Sc4Ir3Ag in R-3m / TASK / N(E) within ~0.4 eV of EF 0.419 states/eV per atom
Lu-Pd-Au compound LuPd3Au in P1, triclinic, P1 order with 44% unlike pairs / r²SCAN / N(E) within ~0.4 eV of EF 0.483 states/eV per atom / ΔE vs. Cm order 5.925 meV per atom
HfSeTe3Ti in Pm, monoclinic / LDA / N(E) within ~0.4 eV of EF 0.433 states/eV per atom
lanthanum ruthenium antimonide LaRu2Sb2 in P4/nmm, tetragonal, neutral La monovacancy (V(La)), 30-atom cell / optB88-vdW / N(E) within ~0.4 eV of EF 0.668 states/eV per atom
CHf5N7Nb3 in Pm, monoclinic / r²SCAN+SOC / N(E) within ~0.4 eV of EF 0.367 states/eV per atom
chromium bismuth selenide Cr4BiSe8 in R-3m, rhombohedral, neutral interstitial B (B(i)), 26-atom cell / PBEsol / N(E) within ~0.4 eV of EF 0.423 states/eV per atom / spin polarization near the Fermi level 38.59 % / cell spin magnetic moment 21.05 μ_B / max. atomic spin moment ms 3.077 μ_B
In2ScSiTe2 in C2/c, monoclinic, at 1 GPa / SOGGA11 / N(E) within ~0.4 eV of EF 0.327 states/eV per atom
Mg-La-Au-Ga compound MgLa2Au3Ga4 in P-4m2, tetragonal, neutral La monovacancy (V(La)), 30-atom cell / PBEsol / N(E) within ~0.4 eV of EF 0.528 states/eV per atom
Mg-Hf-Zr-In compound Mg2HfZr3In6 in I4mm, tetragonal / PBEsol / N(E) within ~0.4 eV of EF 0.558 states/eV per atom
fluorite-type PtSn2 / LDA (VWN) (remark: doubtful) / N(E) within ~0.4 eV of EF 0.434 states/eV per atom
V-W-Ir compound VWIr4 in P2/c, monoclinic, 2 + 2 superlattice / PBEsol / N(E) within ~0.4 eV of EF 0.889 states/eV per atom
Ti-Ta-W compound TiTaW2 in P-3m1, trigonal, neutral W monovacancy (V(W)) (next to 4 Ti and 4 W), 36-atom cell / rev-vdW-DF2 / N(E) within ~0.4 eV of EF 1.074 states/eV per atom
rubidium europium oxide RbEuO2 in R-3m, rhombohedral / PBEsol / N(E) within ~0.4 eV of EF 1.085 states/eV per atom / spin polarization near the Fermi level 100 % / max. atomic spin moment ms 6.052 μ_B
Ga6N5As in Cm, neutral N vacancy (site 3 of 5), 24-atom cell / HSE06 / N(E) within ~0.4 eV of EF 0.121 states/eV per atom
neptunium disilicide (NpSi2) in C2/c, monoclinic, +4.5% biaxial strain in the (001) plane / LDA / N(E) within ~0.4 eV of EF 2.055 states/eV per atom
Zr8C3N4O in R-3m, Si substituting for C, 1 in 6 / PBEsol / N(E) within ~0.4 eV of EF 0.289 states/eV per atom
AsSc4Se3Te in P1, triclinic, P1 order / HSE06 / N(E) within ~0.4 eV of EF 0.282 states/eV per atom
Fe-Ga-Al compound Fe15GaAl4 in P4/mmm, tetragonal, Os-on-Fe substitution (Os(Fe)) (site 3 of 6), 6.67% Os / HISS (remark: doubtful: the cell isn't fully relaxed) / N(E) within ~0.4 eV of EF 0.369 states/eV per atom / spin polarization near the Fermi level -32.45 % / cell spin magnetic moment 40.43 μ_B / max. atomic spin moment ms 3.158 μ_B
Ca-Ag compound CaAg2 in P6/mmm, hexagonal / v2-sregTM / N(E) within ~0.4 eV of EF 0.406 states/eV per atom
tungsten monoboride (WB) in C2/c, monoclinic, S-on-B substitution (S(B)), 1 in 14 / HSE06 / N(E) within ~0.4 eV of EF 0.292 states/eV per atom
yttrium aluminum gallium selenide Y6AlGaSe4 in C2/m, monoclinic / rMS-RPBEl / N(E) within ~0.4 eV of EF 0.254 states/eV per atom
Ni2SnBi in P3m1 / r²SCAN / N(E) within ~0.4 eV of EF 0.518 states/eV per atom
Ti-Cu compound TiCu2 in Cmcm, orthorhombic / HSEsol / N(E) within ~0.4 eV of EF 0.292 states/eV per atom
aluminium monotelluride (AlTe) in C2/m, monoclinic / PBEsol / N(E) within ~0.4 eV of EF 0.416 states/eV per atom